[r2SCAN] Nb2WMo2 (space group Fmm2): unit-cell volume = 331.5 Å³, number of atoms in the cell = 20
[N12] La8Se3S9 (space group Pm): unit-cell volume = 498.3 Å³, number of formula units Z = 1